Simulation summary

r2SCAN gives the (101) surface of DyPtAl [Pnma] a surface energy γ of 1.4 J/m^2. r²SCAN+rVV10 gives the (0001) surface of ScZr2NbFe8 [P3m1] a surface energy γ of 2.6 J/m^2. r²SCAN+rVV10 gives the (100) surface of BiIn3Te4 [I4/mmm] a surface energy γ of 0.4 J/m^2. r2SCAN predicts that D019 Fe3Sn(0001) surface [P6_3/mmc, No. 194] has a surface energy γ of 1.5 J/m^2. r2SCAN predicts that CdGeO3(001) surface [C2/c, No. 15] (d_slab = 7.9 Å) has a surface energy γ of 1.2 J/m^2. r²SCAN+rVV10 gives BaAg5Zn2(010) surface [Immm, No. 71] (d_slab = 11.4 Å) (remark: doubtful: it includes the strain energy of another functional's geometry) a surface energy γ of 1.0 J/m^2. SG4 predicts that Ta3Mo3C4(110) surface [P4mm, No. 99] (d_slab = 8.8 Å) (remark: doubtful: it includes the strain energy of another functional's geometry) has a surface energy γ of 2.0 J/m^2. r2SCAN predicts that Ta2MoGe2Si4(001) surface [C2, No. 5] (d_slab = 13.2 Å) has a surface energy γ of 2.0 J/m^2. r2SCAN gives Sc5Co2In4(100) surface [Pbam, No. 55] (d_slab = 3.7 Å) a surface energy γ of 1.3 J/m^2. PBEsol predicts that Hf2RuAu6(001) surface [C2/m, No. 12] (d_slab = 18.5 Å) has a surface energy γ of 1.6 J/m^2. r2SCAN predicts that the (11-22) surface of LuPtP [P-6m2] has a surface energy γ of 1.3 J/m^2. r²SCAN+rVV10 predicts that Sr4SbAsO(001) surface [I4mm, No. 107] has a surface energy γ of 0.6 J/m^2. r2SCAN gives Be7SiN6(116) surface [P-4m2, No. 115] a surface energy γ of 2.0 J/m^2. r2SCAN gives KLaTiNbO6(311) surface [F-43m, No. 216] a surface energy γ of 1.3 J/m^2. r2SCAN predicts that AgMg3Al4(HPO4)4(PO4)4·8H2O(001) surface [P1, No. 1] (remark: perhaps lowered by a distortion) has a surface energy γ of 0.7 J/m^2. r2SCAN gives the (110) face of gersdorffite-P213 (NiAsS) (S-terminated, with Ni2AsS beneath) a surface energy γ of 0.9 J/m^2. r2SCAN gives the (11-2) surface of monoclinic UFeGe [P21/m] a surface energy γ of 1.3 J/m^2. r2SCAN gives Zr12O23(011) surface [P1, No. 1] a surface energy γ of 1.3 J/m^2. r²SCAN+rVV10 gives IO2F(001) surface [P2_12_12_1, No. 19] (O-terminated, with F beneath) a surface energy γ of 0.5 J/m^2. r2SCAN predicts that DyRh2Ge2(103) surface [I4/mmm, No. 139] (Rh-terminated, with Ge beneath) has a surface energy γ of 1.3 J/m^2. r2SCAN gives Sc5Co4Ni(110) surface [P4/mmm, No. 123] (Sc5Co4Ni-terminated, with Sc5Co4Ni beneath) a surface energy γ of 1.8 J/m^2. rev-vdW-DF2 predicts that the (001) surface of Au5Ag6Cu [Immm] (6.0 Å film) (remark: doubtful: it includes the strain energy of another functional's geometry) has a surface energy γ of 1.2 J/m^2. r²SCAN+U predicts that inverse spinel NiFe2O4(013) surface [Imma, No. 74] (remark: may be polar) has a surface energy γ of 1.7 J/m^2. r2SCAN gives CsOH·2H2O(100) surface [Pca2_1, No. 29] (OH-terminated, with H and OH beneath) a surface energy γ of 0.3 J/m^2.